Computed values

1. B$_{3}$H$_{18}$LiMgN$_{2}$ (P6$_{3}$/m, hexagonal): r2SCAN frequency of the highest phonon mode 3521 cm-1, maximum longitudinal phonon frequency at the Gamma point 3521 cm-1, average phonon frequency ⟨ω⟩ 1167 cm-1, Debye temperature from the mean phonon frequency 2238 K, width of the largest phonon bandgap 912 cm-1, vibrational energy at 0 K 217.0 meV per atom
2. CoPd2S4 (Imma): r2SCAN mean ε2 over 800–2500 nm (interband only, no Drude term) 22
3. L11 PdPt: HSE03 computed energy gap 0.00 eV
4. ErFe4B (P6/mmm): r2SCAN heat of formation -0.20 eV per atom